Calculated properties

(11-20) Y2InP surface (R-3m), 7.7 Å thick film / HISS / density of states within about 0.2 eV of the Fermi level: 0.407 states/eV per atom
(110) Y2AgSe surface (Cmcm), 11.7 Å thick film / optB86b-vdW / density of states within about 0.2 eV of the Fermi level: 0.771 states/eV per atom
NiCuCl6 (R-3) / r2SCAN / density of states within about 0.2 eV of the Fermi level: 0.951 states/eV per atom
Nb2Mn4GeSi (P4/mmm) / PBEsol / density of states within about 0.2 eV of the Fermi level: 0.934 states/eV per atom / spin polarisation near the Fermi level: -48.86 % / shear modulus (Hill average): 97.94 GPa / Young's modulus (Hill average): 257.7 GPa / elastic constant C11: 352.2 GPa / elastic constant C12: 160.7 GPa
MgYPt2Si2 (P-3m1) / v2-sregTM / density of states within about 0.2 eV of the Fermi level: 0.383 states/eV per atom
CrAu5 (P4/mmm) / LDA (remark: not the ground state) / density of states within about 0.2 eV of the Fermi level: 0.609 states/eV per atom / spin polarisation near the Fermi level: 37.22 % / largest spin moment on one atom: 3.430 μB
Mg2ScAs2 (P-3m1) / r2SCAN+D3(BJ) / density of states within about 0.2 eV of the Fermi level: 0.434 states/eV per atom
NbAs (Pnma), keeping the MoAs lattice / MGGAC / density of states within about 0.2 eV of the Fermi level: 0.356 states/eV per atom
MgAu2CoC (P4/mmm) / r2SCAN / density of states within about 0.2 eV of the Fermi level: 0.426 states/eV per atom / spin polarisation near the Fermi level: -61.67 % / shear modulus (Hill average): 34.06 GPa / Young's modulus (Hill average): 94.12 GPa / elastic constant C11: 200.7 GPa / elastic constant C12: 83.97 GPa
Ge3S4Te2 (P3m1), +1% (0001) biaxial strain, out-of-plane dimension fixed / r2SCAN-L / density of states within about 0.2 eV of the Fermi level: 0.530 states/eV per atom
Y2RhGe (Amm2), keeping the Y2AuGe lattice / r2SCAN / density of states within about 0.2 eV of the Fermi level: 0.761 states/eV per atom / mean Fermi velocity: 3.051 10⁵ m/s
RuB, (10-10)-cut slab, around 12 angstroms thick, outermost boron swapped out for gallium / r2SCAN / density of states within about 0.2 eV of the Fermi level: 0.439 states/eV per atom
Co2PdPt4 (I4mm) / r2SCAN / density of states within about 0.2 eV of the Fermi level: 1.025 states/eV per atom / spin polarisation near the Fermi level: -43.13 % / largest spin moment on one atom: 2.180 μB
Hf2ZrCN2 (P3m1), +1.5% uniaxial deformation along [11-20] / HSE06 / density of states within about 0.2 eV of the Fermi level: 0.225 states/eV per atom / energy relative to the unstrained cell: 3.820 meV/atom / uniaxial stress, positive in tension: 6.393 GPa
LaRhSi (P4/nmm), keeping the CaRhSi lattice / r2SCAN / density of states within about 0.2 eV of the Fermi level: 0.674 states/eV per atom
VWCu2 (Cmmm), keeping the VWIr2 lattice / WC / density of states within about 0.2 eV of the Fermi level: 1.114 states/eV per atom / mean Fermi velocity: 2.707 10⁵ m/s